In₃AsSe₆ (P1̄)
functional: r2SCAN+rVV10 and r2SCAN
Froehlich coupling parameter of the electron polaron: 0.763
conduction-band polaron binding energy: 16 meV
electron polaron mass: 0.33 mₑ
hole polaron coupling constant (Froehlich alpha): 1.24
hole polaron stabilization energy: 27 meV
m* (hole polaron): 0.85 mₑ

HfZrO₄ (Pc), (Al_Hf + Ti_Hf) complex, ordered arrangement of the alloy atoms
functional: HSE06
remark: Al_Hf–Ti_Hf(+1) can rearrange into a lower defect; Al_Hf–Ti_Hf can rearrange into a lower defect; the host may rearrange around Al_Hf–Ti_Hf(+1); shallow levels aren't counted
max. stable charge state: 1 e

YGa0.75In0.25O3/Sr0.5Pb0.5TiO3 on Sr0.5Pb0.5TiO3(001)
functional: a dielectric-dependent hybrid with spin–orbit coupling
remark: this method failed a lab check: barrier for electrons
conduction band offset (second layer relative to the first layer): -1.920 eV

Pt (001)–ZrO2-ended BaZrO₃ (001) interface
functional: r2SCAN+rVV10
remark: this method failed a lab check: a work of adhesion's change between two substrates
work of interfacial separation per unit area: 1.60 J/m^2
W_adh (upper limit 2 × metal surface energy): 1.60 J/m^2
wetting angle: 111 °

TaRu₂In (Fm3̄m)
functional: HSE12s
frequency of the lowest Γ-point optical mode (negative values denote imaginary frequencies): 150.3 1/cm

Li₄Ta₃NbO₁₂ (R3), Eu_Li center, 3a (0, 0, 0)
functional: r2SCAN with HSE06 band edges
remark: further charges may be stable
zero-phonon energy for hole capture at a centre of charge +1: 3.34 eV
Franck–Condon shift for hole capture at charge +1: 0.64 eV
mean phonon energy ħω for hole capture at q = +1: 68 meV
Huang–Rhys factor (lower bound) for hole capture in the +1 charge state: 9.3
classical hole capture barrier (q = +1): 2.86 eV
luminescence band maximum for radiative capture of a hole by the defect with charge +1: 2.70 eV

Ho2Au2In (P4/mbm)
functional: r2SCAN
Drude plasma energy: 4.1 eV
rms Fermi velocity √⟨v_F²⟩: 0.48 ×10⁶ m/s
electronic density of states N(E_F) for both spin directions: 0.63 per eV per atom
total e–ph coupling constant: 0.54
transport e-ph coupling strength (λ_tr): 0.67
phonon energy at which the cumulative transport electron-phonon coupling reaches half its total: 7.0 meV

Ca₄HfTa₃N₈ (R3̄m)
functional: r2SCAN
CIELAB lightness L*: 47
redness (a*): 8
CIELAB yellow-blue coordinate b*: -13
C* (CIELAB color): 15

Tl₆SeI₄ (P4/mnc)
functional: optB86b-vdW
a: 9.162 Å
unit cell dimension c: 9.705 Å
measured: a = 9.18, c = 9.68 Å

PdPt₅ (Cmmm)
functional: r2SCAN
CIELAB lightness L*: 91
redness (a*): 1
CIELAB yellow-blue coordinate b*: 4
C* (CIELAB color): 4

Nb2MoO8 (Cmm2), at 7.5 GPa
functional: PBEsol
direction-averaged hole mass m_h (harmonic mean): 2.244 mₑ

Ba₁₅Sc₁₆Ir₄O₄₅ (P1)
functional: r2SCAN
heat of formation: -3.14 eV per atom

Rb₄BeO₃ (P1̄)
functional: r2SCAN
stiffness coefficient c45: 0.2 GPa
stiffness coefficient c46: -0.6 GPa
stiffness coefficient c56: 2.3 GPa

Ti₈PtSn₂ (C2/m)
functional: r2SCAN
first-neighbor distance r(Ti–Pt): 2.53 Å
d_NN(Ti–Ti): 2.68 Å
first-neighbor distance r(Ti–Sn): 2.85 Å

YZnNiSn₂ (I4̄m2), lattice fixed to that of YZnNiGe₂
functional: SevenNet-0 (machine-learned potential)
frequency of the lowest Γ-point optical mode (negative values denote imaginary frequencies): -81.27 1/cm

Hf2TiNi2Pd2As4 (Pm), at 600 K
functional: r2SCAN
median phonon mean free path for heat conduction: 29 nm
median group speed of heat-conducting phonon modes: 2.4 km/s
median heat-carrier lifetime: 9.6 ps